First-principles data

crystal  space group  functional  result
GeH3Br  #36  rVV10  unit cell volume 337.5 Å³; number of formula units Z 4; volume per atom 16.88 Å³
Cd2Hg2ZnTe5  R3m  DFT-PBE  unit cell volume (hexagonal axes) 1054 Å³; number of atoms in the cell 30